First-principles data

Crystal  Symmetry  Case  Method  Remark  Result  experiment
triclinic C20H18N8NiS4  P-1, No. 2  -  r2SCAN+rVV10 shifted to the HSE06 gap  -  n(0) 1.99; ion-clamped dielectric constant 3.98; optical constant n at 589 nm 2.28; long-wavelength refractive-index anisotropy 0.509; Δn at 589 nm 0.849; absorption threshold for vertical transitions at α = 1 μm⁻¹ 2.14 eV  -
tetragonal Al3 Ni2 Ti1  P4/mmm, No. 123  -  r²SCAN  -  volume 13.2 Å^3/atom  -
Ca2AgScTe4  P2/m  electrons  r2SCAN+SOC  The undoped crystal's own electrons and holes change the coefficient by 10 μV/K or more up to 10¹⁹ per cm³ at 600 K and up to 10²⁰ at 900 K, and the second set's often at heavier doping and lower temperature too. Those values hang on the gap, and on giving electrons and holes the same relaxation time. r2SCAN usually makes a gap too narrow. HSE06 gives these bands a gap of 0.77 eV  (PF/τ)_max (300 K) 8.4 ×10¹⁰ W/(m K² s); (PF/τ)_max (600 K) 16 ×10¹⁰ W/(m K² s); (PF/τ)_max (900 K) 23 ×10¹⁰ W/(m K² s)  -
orthorhombic Pd2 W1  Immm, No. 71  -  r²SCAN  -  volume 14.9 Å^3/atom  -
B20 ruthenium monosilicide  -  germanium-for-silicon substitution, in the growth that favours it most  r2SCAN with HSE06 band edges  -  formation energy ΔE_f with the Fermi level at the center of the bandgap 0.12 eV  -
monoclinic Ag2 Mg1 S1 Se3 Si1  Cm, No. 8  -  r²SCAN  -  modulus of rigidity 16 GPa; E-modulus 43 GPa  -
triclinic Ag1 C2 Mg1 O6  P-1, No. 2  -  r²SCAN  -  VB1–VB2 splitting in the spin channel of the VBM 0.26 eV  -
orthorhombic Cd1 S3 Te2 Zn4  Imm2, No. 44  -  TPSSh  -  theoretical minimum direct band gap 1.556 eV  -
ZnMnGa4S8  C2  -  r²SCAN  -  electron effective mass along a direction 7° from [001] 0.34 m₀; m_e* at 7° from the (100) plane normal 0.39 m₀; electron effective mass m_e* along the b direction 0.44 m₀  -
monoclinic Ce2 Cr1 Se6 Tl3  C2/m, No. 12  -  r2SCAN+rVV10  -  ⟨V_Bader⟩(Tl) 30.7 Å³; ⟨V_Bader⟩(Ce) 21.1 Å³; ⟨V_Bader⟩(Cr) 11.8 Å³; ⟨V_Bader⟩(Se) 32.1 Å³  -
HfZr2Ga9  P4/mmm  -  r²SCAN  -  Zr-site V_zz 0.50 ×10²¹ V/m²; η_Q(Zr) 0.00; magnitude of the Zr quadrupole coupling constant 2.11 MHz; highest Zr NQR frequency 0.633 MHz  -
cubic AgCl (100)/cubic K2Pt (110) interface, coincidence cell 3  -  -  r2SCAN+rVV10  -  work of separation per unit area 0.840 J m⁻²; shortest nearest-neighbor distance across the interface 2.64 Å; interface dipole 1.57 eV  -
3R-tungsten disulfide  R3m, No. 160  +1.5% biaxial strain in the (0001) plane  LDA (VWN)  -  theoretical band gap E_g 0.76 eV  unstrained WS2 (3R, R3m): optical gap = 2.07 eV
orthorhombic Ni1 Pd4 Pt2  Cmmm, No. 65  -  r²SCAN  -  absolute value of the spin moment μ_S at the Ni site (SOC included) 1.10 μB; absolute value of the spin moment μ_S at the Pt site (SOC included) 0.09 μB; total spin mag. moment incl. SO coupling 2.14 μB per formula unit  -
tetragonal Ir3 Si1  I4/mcm, No. 140  at 300 K  r²SCAN  -  median phonon mean free path for heat conduction 9.1 nm; v_median of heat-carrying phonons 1.9 km/s; median phonon scattering time for heat-carrying modes 5.4 ps  -
AuNiIn2  P3m1  -  PET-OMat-S (machine-learned potential)  -  volume 20.1 Å^3/atom  -
trigonal Li2 Mn1 N2  P-3m1, No. 164  -  r2SCANh  -  formation energy per atom -0.58 eV/atom  -
monoclinic Ac1 Cs1 Mn1 Te3  P2_1/m, No. 11  -  HSE  -  theoretical direct band gap 2.54 eV; theoretical SOC-corrected band gap 2.29 eV  -
tetragonal As4 Cd1 Ge1 In2  I-42m, No. 121  conduction electrons  r2SCAN+SOC  The undoped crystal's own electrons and holes change the coefficient by 10 μV/K or more up to 10¹⁸ per cm³ at 600 K and up to 10¹⁸ at 900 K, and the second set's often at heavier doping and lower temperature too. Those values hang on the gap, and on giving electrons and holes the same relaxation time. r2SCAN usually makes a gap too narrow. HSE06 gives these bands a gap of 0.44 eV  peak relaxation-time-normalized power factor at 600 K with S at least 100 μV K⁻¹ in absolute value 1.4 ×10¹⁰ W/(m K² s); peak relaxation-time-normalized power factor at 900 K with S at least 100 μV K⁻¹ in absolute value 2.7 ×10¹⁰ W/(m K² s)  -
hexagonal Bi2 In6 Pt1  P-62m, No. 189  -  r2SCAN+rVV10  -  unscreened intraband plasma energy 5.07 eV; minimum Drude plasma frequency over polarization directions 4.62 eV; lowest bulk plasmon energy 12.17 eV; negative of the ratio of the real to the imaginary part of the permittivity at 633 nm 0.60; solar absorptivity of the opaque material 26 %; T_vis of a 10 nm film 14 %  -
N55Si45 glass (3.076 g/cc)  -  -  r2SCAN+rVV10  a learned potential made the glass  optical relative permittivity ε_opt 4.74; static dielectric constant ε_0 10.1  -
K2SrHgCl6  R3  -  r2SCAN+rVV10 shifted to the HSE06 gap  -  n(0) 1.70; ion-clamped dielectric constant 2.87; optical constant n at 589 nm 1.73; long-wavelength refractive-index anisotropy 0.015; Δn at 589 nm 0.016; Abbe's number 31  -
B19 VPt  -  +4.5% uniaxial strain along [001], other dimensions held  GGA-PBEsol  -  lowest optical-branch frequency at the BZ center (negative for an imaginary mode) 88.15 cm-1  -
monoclinic Ca4 Pt2 Zn3  C2/m, No. 12  -  r²SCAN  -  modulus of rigidity 22.8 GPa; E-modulus 58.8 GPa; Poisson's ratio (μ) 0.29; volumetric mass density 5.83 g/cm³; bulk modulus of elasticity 45.2 GPa; universal anisotropy index (5G_V/G_R + K_V/K_R − 6) 0.67  -